DFT results

r2SCAN predicts that cubic Cs2AgBiI6 has a cell volume V (40 atoms) of 1791 Å³ and a volume per atom of 44.76 Å³.

PBE predicts that rhombohedral Tl2CdSe2O6 (R-3m) has a cell volume V (hexagonal axes, 33 atoms) of 593.4 Å³ and a volume per atom of 17.98 Å³.

PBEsol predicts that Ta (Im-3m) has a cell volume V of 35.39 Å³, a number of atoms in the cell of 2 and a volume per atom of 17.69 Å³.

LDA gives monoclinic Ni4SiGe3 (Pm) a cell volume V of 99.75 Å³, a number of atoms in the cell of 8 and a volume per atom of 12.47 Å³.

r²SCAN+rVV10 gives hexagonal mercury indium antimonide (HgInSb) (P6_3/mmc) a cell volume V (Z = 2) of 164.0 Å³.

revPBE predicts that Mg2Pb (Fm-3m) has a cell volume V (Z = 4) of 340.3 Å³.

MACE-MPA-0 (machine-learned potential) gives rhombohedral Pb3Zn2S3Te2 (R3m) a cell volume V (hexagonal axes) of 803.2 Å³ and a number of atoms in the cell of 30.

PBE gives marcasite-type FeSe2 (Pnnm) a cell volume V of 99.94 Å³, a number of formula units Z of 2 and a volume per atom of 16.66 Å³.